Simulation summary

Q: What does GFN1-xTB (tight binding) give for Ga2Al2BAs5 (space group R3m, rhombohedral)?
A: The unit-cell volume (hexagonal axes) is 625.6 Å³ and the number of atoms in the cell is 30.

Task: estimate the SevenNet-0 (machine-learned potential) result for orthorhombic MgGeN2 (space group Pna21).
Answer: cell volume V 193.1 Å³ and number of atoms in the cell 16

Q: What does PET-OMat-S (machine-learned potential) give for RhPt2Zn4 (space group I4/mmm, tetragonal) (remark: doubtful: it relaxed to a cell whose proportions differ from the given one's by over 8%)?
A: The cell volume V is 220.7 Å³, the number of atoms in the cell is 14 and the volume per atom is 15.76 Å³.

Q: What does r2SCAN give for MgCuAs (space group P3m1, trigonal)?
A: The volume of the unit cell is 106.0 Å³ and the number of atoms in the cell is 6.

Q: What does PBEsol give for Hf4AsN2S (space group P-6m2, hexagonal)?
A: The volume of the conventional unit cell is 115.5 Å³, the number of atoms in the cell is 8 and the volume per atom is 14.44 Å³.

Task: estimate the r²SCAN+rVV10 result for SnSe2 (space group R-3m, rhombohedral).
Answer: conventional cell volume (hexagonal axes, 9 atoms) 241.0 Å³

Q: What does r2SCAN give for ScVB4 (space group Pmmm, orthorhombic)?
A: The unit cell volume (Z = 1) is 53.16 Å³.

Q: What does r²SCAN+SOC give for MoZr3Nb2N6 (space group P-6m2, hexagonal)?
A: The unit cell volume is 134.1 Å³ and the number of formula units Z is 1.

Q: What does r²SCAN+D4 give for GeTe (space group Pnma)?
A: The cell volume (8 atoms) is 226.0 Å³.

Q: What does PBEsol give for TiTaGe2 (space group Pmmm, orthorhombic)?
A: The unit cell volume (Z = 1) is 63.40 Å³.

Task: estimate the PET-MAD-S 1.6 (machine-learned potential) result for TaNb3Mo2C3 (space group P3m1, trigonal).
Answer: cell volume (Z = 1) 121.7 Å³

Q: What does PET-OMat-S+D3(BJ) (machine-learned potential) give for Ba2Ag2HfS5 (space group P-1, triclinic)?
A: The unit cell volume (Z = 1) is 233.2 Å³.